Simulation summary

CeVO$_{4}$Cl (C2/m); r2SCAN; V–O nearest-neighbor distance: 1.68 Å; Ce–O nearest-neighbor distance: 2.23 Å; Ce–Cl nearest-neighbor distance: 2.79 Å
Y$_{3}$CrB$_{7}$ (Cmcm); r2SCAN; 11 component of the elastic stiffness tensor in Voigt notation: 343 GPa; 12 component of the elastic stiffness tensor in Voigt notation: 77.6 GPa; 13 component of the elastic stiffness tensor in Voigt notation: 63.1 GPa; 22 component of the elastic stiffness tensor in Voigt notation: 325 GPa; 23 component of the elastic stiffness tensor in Voigt notation: 79.6 GPa; 33 component of the elastic stiffness tensor in Voigt notation: 383 GPa
Nb₂Co₂AlBi (I-42d); r2SCAN; abs(C$_{Q}$) for Co: 46.2 MHz; highest nuclear quadrupole resonance frequency of cobalt: 8.94 MHz; aluminum electric field gradient (V$_{zz}$): -0.65 ×10²¹ V/m²; asymmetry parameter η of the Al EFG tensor: 0.00; abs(C$_{Q}$) for Al: 2.29 MHz; highest nuclear quadrupole resonance frequency of aluminum: 0.686 MHz
Li$_{2}$MoSe$_{4}$ (Fd$\bar{3}$m); PBEsol; formation energy: -0.56 eV/atom